Ru4VSi3 [P4/mmm, No. 123] by r2SCAN → nearest neighbours (Ru–Si) 2.51 Å, nearest neighbours (V–Ru) 2.56 Å
In3IBrCl [P2_1/m, No. 11] by r2SCAN+rVV10 → nearest neighbours (In–Cl) 2.77 Å, nearest neighbours (In–Br) 3.01 Å, nearest neighbours (In–I) 3.43 Å
Na2Pb3NpS6 [C2/m] by r2SCAN+rVV10 → nearest neighbours (Np–S) 2.69 Å, nearest neighbours (Na–S) 2.87 Å, nearest neighbours (Pb–S) 2.87 Å
Cd2Ba [Imma, No. 74] by r2SCAN → nearest neighbours (Cd–Cd) 3.00 Å, nearest neighbours (Ba–Cd) 3.57 Å
IrEuK2O6 [Fm-3m, No. 225] by r2SCAN → nearest neighbours (Ir–O) 1.89 Å, nearest neighbours (Eu–O) 2.27 Å, nearest neighbours (K–O) 2.95 Å
AuPd2BaP [P4/nmm, No. 129] by r2SCAN → nearest neighbours (Pd–P) 2.44 Å, nearest neighbours (Au–P) 2.47 Å, nearest neighbours (Ba–Au) 3.22 Å
MgSc5Se8 [F-43m] by r2SCAN+rVV10 → nearest neighbours (Mg–Se) 2.55 Å, nearest neighbours (Sc–Se) 2.56 Å
C10H12CuN8S2 [P2_1/c, No. 14] by r2SCAN+rVV10 → nearest neighbours (C–H) 1.08 Å, nearest neighbours (C–N) 1.18 Å, nearest neighbours (C–S) 1.62 Å, nearest neighbours (Cu–N) 1.96 Å
C12H18O7 [P-1, No. 2] by r2SCAN+rVV10 → nearest neighbours (C–H) 1.09 Å, nearest neighbours (C–O) 1.19 Å, nearest neighbours (C–C) 1.52 Å
Th3CeCa4As8 [R-3m, No. 166] by r2SCAN+rVV10 → nearest neighbours (Ce–As) 2.94 Å, nearest neighbours (Th–As) 2.97 Å, nearest neighbours (Ca–As) 3.03 Å
Co2BaCl6 [C2/c, No. 15] by r2SCAN+U+rVV10 → nearest neighbours (Co–Cl) 2.22 Å, nearest neighbours (Ba–Cl) 3.05 Å
AuPtBa2 [Amm2, No. 38] by r2SCAN → nearest neighbours (Pt–Au) 3.00 Å, nearest neighbours (Ba–Pt) 3.33 Å, nearest neighbours (Ba–Au) 3.34 Å
ZnPd8 [I4/mmm, No. 139] by r2SCAN → nearest neighbours (Pd–Pd) 2.72 Å, nearest neighbours (Pd–Zn) 2.72 Å
AlCrTi2 [P4/mmm, No. 123] by r2SCAN → nearest neighbours (Ti–Cr) 2.62 Å, nearest neighbours (Ti–Al) 2.78 Å
BaInAs2O8 [C2/m, No. 12] by r2SCAN → nearest neighbours (As–O) 1.67 Å, nearest neighbours (In–O) 2.14 Å, nearest neighbours (Ba–O) 2.75 Å
SrBaGeS4 [P2_1/m, No. 11] by r2SCAN+rVV10 → nearest neighbours (Ge–S) 2.20 Å, nearest neighbours (Sr–S) 3.00 Å, nearest neighbours (Ba–S) 3.17 Å
Ni6Nb5Ta2 [R-3m, No. 166] by r2SCAN → nearest neighbours (Ni–Ni) 2.41 Å, nearest neighbours (Nb–Ni) 2.55 Å, nearest neighbours (Nb–Nb) 2.58 Å, nearest neighbours (Ta–Ni) 2.70 Å
In6Sr5 [P-6m2, No. 187] by r2SCAN → nearest neighbours (In–In) 2.96 Å, nearest neighbours (Sr–In) 3.24 Å
La2Pt3Ga4Al [P-4m2] by r2SCAN → nearest neighbours (Pt–Ga) 2.51 Å, nearest neighbours (Ga–Al) 2.60 Å, nearest neighbours (La–Pt) 3.28 Å
Zr2Mg2Sc [I4/mmm, No. 139] by r2SCAN → nearest neighbours (Mg–Mg) 3.11 Å, nearest neighbours (Mg–Zr) 3.19 Å, nearest neighbours (Sc–Sc) 3.19 Å
Pd2SrGeSb [P4/nmm, No. 129] by r2SCAN → nearest neighbours (Pd–Ge) 2.54 Å, nearest neighbours (Pd–Sb) 2.67 Å, nearest neighbours (Sr–Ge) 3.40 Å
Ga2Tb [P6/mmm, No. 191] by r2SCAN → nearest neighbours (Ga–Ga) 2.41 Å, nearest neighbours (Tb–Ga) 3.18 Å
Al2ZnIr2FeZr3 [Amm2, No. 38] by r2SCAN → nearest neighbours (Fe–Al) 2.52 Å, nearest neighbours (Fe–Zn) 2.60 Å, nearest neighbours (Ir–Al) 2.70 Å, nearest neighbours (Zr–Ir) 2.77 Å
Au8Cu2Ge [Immm, No. 71] by r2SCAN → nearest neighbours (Cu–Au) 2.67 Å, nearest neighbours (Au–Ge) 2.69 Å
K2Cu2HfTe4 [C222] by r2SCAN+rVV10 → nearest neighbours (Cu–Te) 2.64 Å, nearest neighbours (Hf–Te) 2.71 Å, nearest neighbours (K–Te) 3.64 Å
GaBaF6 [R-3m, No. 166] by r2SCAN → nearest neighbours (Ga–F) 1.89 Å, nearest neighbours (Ba–F) 2.74 Å
LaK2RbI6 [R3, No. 146] by r2SCAN+rVV10 → nearest neighbours (La–I) 3.18 Å, nearest neighbours (K–I) 3.43 Å, nearest neighbours (Rb–I) 3.54 Å
H4N2SO2 [Fdd2, No. 43] by r2SCAN+rVV10 → nearest neighbours (N–H) 1.02 Å, nearest neighbours (O–S) 1.44 Å
BiIn3S6 [P21/m] by r2SCAN+rVV10 → nearest neighbours (In–S) 2.51 Å, nearest neighbours (Bi–S) 2.66 Å
Zr2EuRaO6 [P4/mmm, No. 123] by r2SCAN → nearest neighbours (Zr–O) 2.05 Å, nearest neighbours (Eu–O) 2.90 Å, nearest neighbours (Ra–O) 2.96 Å
Ca3Ag2Sn [P4/mmm] by r2SCAN → nearest neighbours (Ca–Ag) 3.19 Å, nearest neighbours (Ca–Sn) 3.31 Å
Zn3NiCa2Ge4 [P-4m2, No. 115] by r2SCAN → nearest neighbours (Zn–Ge) 2.44 Å, nearest neighbours (Ni–Ge) 2.47 Å, nearest neighbours (Ca–Ge) 3.17 Å